Au2Hf2N3PRb2 in Fmm2 was studied in vdW-DF-cx, where its unit cell volume (40 atoms) equals 991.2 Å³.
Within DFT (LDA), Mg4SSe3 in Pm-3m is found to have a unit cell volume of 155.6 Å³ and a number of formula units Z of 1.
In5N2P2Sb in R3m was studied in DFT-r2SCAN, where its unit cell volume (hexagonal axes, 30 atoms) equals 688.9 Å³.
In4PN3 in P-43m was studied in DFT (LDA), where its unit cell volume equals 140.3 Å³ and its number of formula units Z equals 1.
C2SiZr in R3m was studied in PET-OMAD-S (machine-learned potential), where its unit cell volume (hexagonal axes) equals 158.6 Å³ and its number of atoms in the cell equals 12.
AgAuCu2F12 in C2 was studied in DFT-PBEsol, where its unit cell volume (32 atoms) equals 395.0 Å³.
Within PBE+D3(BJ), S4VW in Cm is found to have a unit cell volume of 200.4 Å³ and a number of atoms in the cell of 12.
Within SevenNet-l3i5 (machine-learned potential), LiO6ScTi2 in R3 is found to have a unit cell volume (hexagonal axes, Z = 3) of 322.9 Å³.
Fe2Mn2O9Sb2 in P21/c was studied in PBE+U, where its unit cell volume equals 427.5 Å³ and its number of formula units Z equals 2.
Al2GaIn in P4/mmm was studied in rVV10, where its unit cell volume equals 81.41 Å³ and its number of formula units Z equals 1.
Within r2SCAN+U, Ruddlesden–Popper FFeO3Sr2 is found to have a unit cell volume of 196.4 Å³, a number of formula units Z of 2 and a volume per atom of 14.03 Å³.
Co3GaN in Pm-3m was studied in DFT-PBEsol, where its unit cell volume (5 atoms) equals 50.48 Å³ and its volume per atom equals 10.10 Å³.
Within DFT-PBEsol, AuRu2Y3 in P4/mmm is found to have a unit cell volume (6 atoms) of 120.2 Å³.
GaLiMoOs in F-43m was studied in PET-MAD-S 1.6 (machine-learned potential), where its unit cell volume (16 atoms) equals 221.4 Å³.
C10H12Cl2N2Si in C2/c was studied in r2SCAN+rVV10, where its unit cell volume (Z = 4) equals 1147 Å³.
Cs2IrK3O6 in C2/m was studied in DFT-r2SCAN, where its unit cell volume equals 467.3 Å³, its number of atoms in the cell equals 24 and its volume per atom equals 19.47 Å³.
HfNi3Au2 in Cmc21 was studied in DFT-r2SCAN, where its unit cell volume equals 341.3 Å³ and its number of atoms in the cell equals 24.
Within DFT (LDA), Al2AsBi in R3m is found to have a unit cell volume (hexagonal axes) of 319.5 Å³ and a number of formula units Z of 3.
Within DFT-PBEsol, Ta3MoC4 in Pmmm is found to have a unit cell volume of 86.05 Å³ and a number of atoms in the cell of 8.
Within MACE-MPA-0+D3(BJ) (machine-learned potential), B6NSb5 in P31m is found to have a unit cell volume (Z = 1) of 188.5 Å³ and a volume per atom of 15.71 Å³.
Co2NiPtSi4 in Pm was studied in DFT-r2SCAN, where its unit cell volume (8 atoms) equals 100.0 Å³.
EuO2Rb in R-3m was studied in DFT-PBE, where its unit cell volume (hexagonal axes) equals 221.0 Å³ and its number of formula units Z equals 3.
Within DFT-HSE06, vacancy-ordered double perovskite rubidium hexachlorozirconate is found to have a unit cell volume of 1118 Å³ and a number of formula units Z of 4.
NSiTi2 in R-3m was studied in DFT-HSE06, where its unit cell volume (hexagonal axes) equals 147.9 Å³ and its number of atoms in the cell equals 12.
Within r2SCAN+rVV10, CsI3O2 in R-3m is found to have a unit cell volume (hexagonal axes, 18 atoms) of 535.5 Å³.
Within GFN1-xTB (tight binding), GeSi3 in P-4m2 is found to have a unit cell volume of 180.2 Å³ and a number of formula units Z of 2.
Within PET-OMAD-S+D3(BJ) (machine-learned potential), C5H5ClIP in P21/m is found to have a unit cell volume (Z = 2) of 379.1 Å³ and a volume per atom of 14.58 Å³.
Within DFT-r2SCAN, BiZn2Zr5 in I4/mcm is found to have a unit cell volume of 687.0 Å³ and a number of formula units Z of 4.
AsBa2GePd6 in R-3m was studied in DFT-PBEsol, where its unit cell volume (hexagonal axes) equals 635.2 Å³, its number of formula units Z equals 3 and its volume per atom equals 21.17 Å³.
ordered Si0.25Ge0.75 in Imm2 was studied in GFN1-xTB (tight binding), where its unit cell volume (16 atoms) equals 379.7 Å³.
As2SrZn in P21/m was studied in r2SCAN+rVV10, where its unit cell volume (Z = 4) equals 367.4 Å³ and its volume per atom equals 22.96 Å³.
marinite FeLi2O8S2 was studied in DFT-r2SCAN, where its unit cell volume equals 304.2 Å³ and its number of formula units Z equals 2.